DFT results

VSnCsSe$_{4}$ (No. 4) by HSE06 hybrid DFT => calculated electronic band gap 1.84 eV